Calculated properties

We ran r2SCAN meta-GGA on tetragonal ZrInN$_{2}$ [P4/mmm] and found that its density of states within about 0.4 eV of the Fermi level is 0.278 states/eV per atom.